Simulation summary

[r2SCAN+rVV10] Y3ZrO6(11-20) slab in R-3: surface ionization potential = 3.1 eV
[HSE06 hybrid DFT] pyrochlore yttrium dititanate(110) slab, outermost layer a half layer of YTi, subsurface 2 O, from the bulk band edges: surface ionization potential = 7.0 eV